{"compound": "Cs3Rb2US6", "space_group": "C2/m", "method": "r2SCAN+rVV10", "density of states at the Fermi energy including spin-orbit interaction [per eV per atom]": 0.81}
{"compound": "CaYRhPt", "space_group": "F-43m", "method": "r²SCAN", "density of states at the Fermi energy including spin-orbit interaction [per eV per atom]": 0.36, "SOC-corrected cohesive energy [eV atom⁻¹]": 4.98}
{"compound": "MgAgAu2", "space_group": "I-4m2", "method": "r²SCAN", "density of states at the Fermi energy including spin-orbit interaction [per eV per atom]": 0.28}
{"compound": "PdPtCuSn", "space_group": "I-4m2", "method": "r²SCAN", "density of states at the Fermi energy including spin-orbit interaction [per eV per atom]": 0.32}
{"compound": "Sr2NiAgSn4", "space_group": "Amm2", "method": "r²SCAN", "density of states at the Fermi energy including spin-orbit interaction [per eV per atom]": 0.40}
{"compound": "Hf4Mn", "space_group": "I4/m", "method": "r²SCAN", "density of states at the Fermi energy including spin-orbit interaction [per eV per atom]": 0.82, "SOC-corrected cohesive energy [eV atom⁻¹]": 5.45}
{"compound": "Sr2Zn4Ge3Bi", "space_group": "P-4m2", "method": "r²SCAN", "density of states at the Fermi energy including spin-orbit interaction [per eV per atom]": 0.17}
{"compound": "Mg2HfIn4", "space_group": "Cmmm", "method": "r²SCAN", "density of states at the Fermi energy including spin-orbit interaction [per eV per atom]": 0.36}